- tetragonal strontium dicarbide (#139): r²SCAN zz component of the Sr electric-field-gradient tensor in its principal axis system -6.15 ×10²¹ V/m², EFG asymmetry parameter η at the Sr site 0.00, Sr NQCC (absolute value) 45.3 MHz, maximum strontium nuclear quadrupole resonance (NQR) frequency 7.56 MHz, zz component of the C electric-field-gradient tensor in its principal axis system -7.14 ×10²¹ V/m², EFG asymmetry parameter η at the C site 0.00